| Formula | Space group | Theory | Result |
|---|---|---|---|
| MAB phase AlMo$_{2}$B$_{2}$ | Cmmm | r²SCAN | ω$_{p}$ 4.94 eV; Fermi velocity v$_{F}$ (rms) 5.24 ×10⁵ m/s; resistivity–mean free path product (ρλ) 11.0 ×10⁻¹⁶ Ω m²; ω$_{p}$,min 2.85 eV; largest principal plasma frequency 6.83 eV; resistivity–mean free path product along the best axis 5.94 ×10⁻¹⁶ Ω m² |
| CuNpF6 | P-1 | r²SCAN | energy above the convex hull 50 meV/atom; cohesive energy 4.83 eV per atom; calculated density 5.81 g/cm^3; ΔH$_{f}$ (incl. SOC) -3.137 eV per atom |